compound & symmetry & theory & result \\
\hline
Xe & Fm-3m & DFT-LDA & unit cell volume (4 atoms) 200.0 Å³ \\
CdCO$_2$I$_2$ & P$\bar{1}$, no. 2 & r2SCAN+rVV10 & cell volume V (Z = 2) 310.1 Å³ \\
Sn$_3$Se$_4$ & C2/m, no. 12 & DFT (PBEsol) & conventional cell volume 382.3 Å³; number of formula units Z 2 \\
AgAlSe2 & P-4m2 & PBEsol+D3(BJ) & unit-cell volume 93.49 Å³; number of atoms in the cell 4; volume per atom 23.37 Å³ \\